{"formula": "lithium thallium bromide Li₄TlBr₅", "sg": "P3m1", "xc": "r²SCAN+rVV10", "electron DOS effective mass [m_e]": 1.9, "conduction-band effective DOS at room temperature [per cm³]": 6.7e+19, "energy separation between the two lowest conduction bands [eV]": 0.28, "effective hole mass [m_e]": 7.2, "mh* (DOS) [m_e]": 5.1, "effective valence band density of states (300 K) [per cm³]": 2.9e+20}
{"formula": "sodium neodymium bismuth sulfide Na₂NdBiS₄", "sg": "P2/m", "xc": "DFT-r2SCAN", "electron DOS effective mass [m_e]": 0.75, "conduction-band effective DOS at room temperature [per cm³]": 1.6e+19, "energy separation between the two lowest conduction bands [eV]": 0.34, "effective hole mass [m_e]": 0.60, "mh* (DOS) [m_e]": 0.78, "effective valence band density of states (300 K) [per cm³]": 1.7e+19}
{"formula": "C₁₄H₂₄O₂", "sg": "P2₁", "xc": "r²SCAN+rVV10", "electron DOS effective mass [m_e]": 16, "conduction-band effective DOS at room temperature [per cm³]": 1.6e+21, "energy separation between the two lowest conduction bands [eV]": 0.00, "effective hole mass [m_e]": 13, "mh* (DOS) [m_e]": 12, "effective valence band density of states (300 K) [per cm³]": 1.1e+21}
{"formula": "calcium iron oxide Ca₃Fe₂O₆", "sg": "I4/mmm", "xc": "r²SCAN+U", "electron DOS effective mass [m_e]": 1.3, "conduction-band effective DOS at room temperature [per cm³]": 3.9e+19, "separation between the lowest conduction band and the next one of the same spin [eV]": 0.22, "effective hole mass [m_e]": 1.4, "mh* (DOS) [m_e]": 5.4, "effective valence band density of states (300 K) [per cm³]": 3.1e+20}